Simulation summary

crystal	space group	functional	result	experimental value
ScNbMn2	P4/mmm	PET-OMat-S (machine-learned potential)	lowest Γ-point phonon frequency excluding acoustic modes (imaginary reported as negative) 128.4 cm-1	-
NaCuPaSe4	P2_1/m	r²SCAN	unscreened plasma frequency 2.42 eV; root mean square (RMS) electron velocity on the Fermi surface 6.63 ×10⁵ m/s; ρ0 × λ 56.6 ×10⁻¹⁶ Ω m²; lowest Drude plasma frequency 0.08 eV; maximum plasma frequency 4.18 eV; ρλ product along the best axis 18.9 ×10⁻¹⁶ Ω m²	-
HfO2	P42/nmc	PBEsol	κph ∥ c at 300 K 4.000 W m-1 K-1	HfO2 (phase not stated): thermal conductivity = 1.67 W/(m K) (311 K)
Cu4GeS4	P2_1/c	r²SCAN	ΔE(VB1–VB2) 0.02 eV	-